First-principles data

Q: What does r²SCAN+rVV10 give for ZnS(110) [F-43m]/MoO3(100) [Pnma]?
A: The interfacial work of separation is 0.31 J/m², the minimum distance across the interface d_min is 2.18 Å and the interfacial dipole is -0.16 eV.

Q: What does r²SCAN give for La4Ru2Pt (Cc)?
A: The Fermi-level DOS including spin-orbit effects is 0.64 per eV per atom and the cohesion energy calculated with SO coupling is 5.19 eV per atom.

Q: What does HSE06+SOC give for n-type carriers in magnesium cadmium selenide MgCdSe2 (Pmc21)?
A: The Seebeck coefficient (1e+18 cm⁻³ doping, 900 K) is -415 μV/K, the Seebeck coefficient (1e+19 cm⁻³ doping, 900 K) is -224 μV/K and the Seebeck coefficient (1e+20 cm⁻³ doping, 900 K) is -79 μV/K.

Q: What does HISS give for C6H4F8N2O6 (P-1) (at 0.5 GPa)?
A: The calculated Eg is 7.29 eV.

Q: What does r²SCAN+SOC give for C10H6N2O2 (P-1)?
A: The energy separation of the spin-split valence bands is 0.00 meV, the linear spin-splitting coefficient for holes is 0.00 eV Å, the spin splitting ΔCB is 0.00 meV and the conduction-band spin-splitting coefficient α is 0.00 eV Å.

Q: What does r²SCAN give for Au2GaBi (Pmmn)?
A: The unscreened Drude plasma energy is 6.04 eV, the minimum Drude plasma frequency over polarization directions is 5.63 eV, the energy of the lowest-lying plasmon is 11.66 eV, the plasmonic figure of merit −ε′/ε″ at 633 nm is 1.1, the percentage of solar radiation absorbed by an opaque slab is 24 % and the luminous transmittance T_lum for a 10 nm thin film is 21 %.

Q: What does HSE give for the mercury manganese bromide HgMnBr5 (P-1)?
A: The calculated smallest direct gap is 1.30 eV and the calculated band gap in the presence of spin-orbit coupling is 1.06 eV.

Q: What does r²SCAN+rVV10 give for Ag(111) [Fm-3m]/Hf3Ge2(100) [P4/mbm]?
A: The interfacial work of separation is 2.29 J/m², the minimum distance across the interface d_min is 2.68 Å and the work function difference (film minus the substrate) is 1.10 eV.